{"formula": "K3Cl2I", "sg": "P-6m2", "xc": "SevenNet-l3i5+D3(BJ) (machine-learned potential)", "unit-cell volume (Z = 1) [Å³]": 209.6}
{"formula": "w-BN", "sg": "#186", "xc": "DFT (PBEsol)", "conventional cell volume (4 atoms) [Å³]": 23.53, "volume per atom [Å³]": 5.883}
{"formula": "monoclinic HfMoS4", "sg": "#6", "xc": "DFT-LDA", "volume of the unit cell [Å³]": 108.6, "number of formula units Z": 1, "volume per atom [Å³]": 18.09}
{"formula": "orthorhombic TaNbSe5", "sg": "#38", "xc": "DFT (PBEsol)", "volume of the conventional unit cell [Å³]": 385.4, "number of atoms in the cell": 14}
{"formula": "Ba2CuInO3Te", "sg": "P4/nmm", "xc": "r2SCAN+rVV10", "conventional cell volume (Z = 2) [Å³]": 308.5}
{"formula": "hexagonal W2O3", "sg": "#194", "xc": "r2SCAN+D3(BJ)", "unit cell volume (Z = 2) [Å³]": 112.7, "volume per atom [Å³]": 11.27}
{"formula": "orthorhombic ThGe2", "sg": "#63", "xc": "r2SCAN meta-GGA", "unit cell volume [Å³]": 283.0, "number of atoms in the cell": 12, "volume per atom [Å³]": 23.58}
{"formula": "CuBSi", "sg": "P63/mmc", "xc": "MACE-MPA-0 (machine-learned potential)", "unit cell volume (Z = 2) [Å³]": 71.03}
{"formula": "monoclinic Li3W4O4(PO4)5", "sg": "#9", "xc": "r2SCAN+U", "unit cell volume [Å³]": 1907, "number of atoms in the cell": 144}
{"formula": "monoclinic ScGe3N5", "sg": "#11", "xc": "r2SCAN meta-GGA", "unit-cell volume [Å³]": 246.1, "number of atoms in the cell": 18}
{"formula": "monoclinic HfTiS6", "sg": "#6", "xc": "HSE06+D3(BJ)", "cell volume V [Å³]": 147.8, "number of formula units Z": 1, "volume per atom [Å³]": 18.47}
{"formula": "Tl2CaO2", "sg": "R-3m", "xc": "r2SCAN+rVV10", "unit cell volume (hexagonal axes, Z = 3) [Å³]": 283.6}
{"formula": "Pb2Sn2Se2TeS", "sg": "P4/mmm", "xc": "DFT (PBE)", "unit cell volume [Å³]": 236.8, "number of formula units Z": 1}
{"formula": "cubic ErHg2In", "sg": "#225", "xc": "r2SCAN meta-GGA", "unit cell volume [Å³]": 371.0, "number of formula units Z": 4}
{"formula": "CdHg3STe3", "sg": "Pmm2", "xc": "PET-OMAD-S (machine-learned potential)", "volume of the conventional unit cell [Å³]": 255.3, "number of formula units Z": 1}
{"formula": "orthorhombic BaNb6O16", "sg": "#38", "xc": "r2SCAN meta-GGA", "unit cell volume (46 atoms) [Å³]": 606.7}
{"formula": "orthorhombic VMo6Cr", "sg": "#65", "xc": "r2SCAN meta-GGA", "conventional cell volume (Z = 2) [Å³]": 237.5}
{"formula": "monoclinic ZrSi2N4", "sg": "#9", "xc": "r2SCAN meta-GGA", "unit-cell volume [Å³]": 689.9, "number of atoms in the cell": 56}
{"formula": "Ti4AlC2As", "sg": "P-6m2", "xc": "r2SCAN meta-GGA", "volume of the conventional unit cell [Å³]": 108.7, "number of atoms in the cell": 8}
{"formula": "hexagonal ReSSe", "sg": "#186", "xc": "optB88-vdW", "cell volume V (Z = 2) [Å³]": 116.1}
{"formula": "cubic Sc2Zr6C7", "sg": "#225", "xc": "r2SCAN meta-GGA", "cell volume V [Å³]": 829.8, "number of atoms in the cell": 60, "volume per atom [Å³]": 13.83}
{"formula": "cubic Rb2GeF6", "sg": "#225", "xc": "SevenNet-0 (machine-learned potential)", "cell volume [Å³]": 669.8, "number of atoms in the cell": 36}
{"formula": "monoclinic GeSi2O6", "sg": "#5", "xc": "rigid-ion Morse (force field)", "unit cell volume (Z = 2) [Å³]": 247.4}
{"formula": "In2TeS", "sg": "Fmmm", "xc": "rSCAN", "volume of the unit cell [Å³]": 966.6, "number of formula units Z": 8}
{"formula": "tetragonal Ti2Pd2InBi", "sg": "#122", "xc": "r2SCAN meta-GGA", "volume of the unit cell (Z = 4) [Å³]": 487.0, "volume per atom [Å³]": 20.29}
{"formula": "orthorhombic Cs2HfO3", "sg": "#63", "xc": "HSE06 hybrid DFT", "unit-cell volume [Å³]": 521.3, "number of formula units Z": 4}
{"formula": "tetragonal HgCd2SeS2", "sg": "#119", "xc": "r2SCAN+rVV10", "unit cell volume (12 atoms) [Å³]": 315.6}
{"formula": "Rb6GaAlO6", "sg": "Cm", "xc": "MACE-MPA-0 (machine-learned potential)", "unit cell volume [Å³]": 579.9, "number of formula units Z": 2}
{"formula": "monoclinic Pd2ZrSe3", "sg": "#11", "xc": "r2SCAN+rVV10", "unit-cell volume (12 atoms) [Å³]": 261.7}
{"formula": "cubic Sr2CrTaO6", "sg": "#225", "xc": "r2SCAN+U", "volume of the unit cell (Z = 4) [Å³]": 492.0}
{"formula": "Ni2PtPd", "sg": "I4/mmm", "xc": "EAM (force field)", "volume of the unit cell [Å³]": 102.1, "number of formula units Z": 2}
{"formula": "rhombohedral Mn3GaN", "sg": "#166", "xc": "DFT (PBE)", "volume of the conventional unit cell (hexagonal axes, 15 atoms) [Å³]": 165.0}